Simulation summary

According to r²SCAN, Ni3PtCa2 in R-3m has a unit cell volume (hexagonal axes, 18 atoms) of 286.4 Å³.
According to r²SCAN, In6AgMg5 in Immm has a unit cell volume (24 atoms) of 533.5 Å³.